Computed values

[r²SCAN+rVV10] monoclinic FrCeAgTe3 (space group P21/m): shortest Ag–Te bond length = 2.83 Å, shortest Ce–Te bond length = 3.00 Å, shortest Fr–Te bond length = 3.87 Å
[r2SCAN meta-GGA] orthorhombic Lu2NiSn6 (space group Cmmm): C44 = 39.4 GPa, C55 = 59.6 GPa, C66 = 44.3 GPa
[r2SCAN meta-GGA] orthorhombic WRh3 (space group Pmmn): interband ε2 averaged over 800–2500 nm = 54
[r²SCAN+U] orthorhombic CaMg14FeO16 (space group Pmmm): C44 = 141 GPa, C55 = 131 GPa, C66 = 137 GPa
[r2SCAN meta-GGA] CsRb3Gd4O8 (space group R-3m): atomic volume = 18.1 Å^3/atom
[r²SCAN+rVV10] melt-quenched amorphous Ge0.31Se0.33S0.36 (remark: a learned potential made the glass): cv (harmonic, 500 K) = 0.400 J/g·K, cv (harmonic, 600 K) = 0.404 J/g·K
[r2SCAN meta-GGA] (10-11) hexagonal Y10Sn3Sb3 surface (space group P-62m), half a plane of Y termination above Sn: work function φ = 3.19 eV
[r2SCAN meta-GGA] monoclinic lanthanum(III) tungstate (space group C2/c): binding energy per atom relative to free atoms (SOC included) = 6.66 eV per atom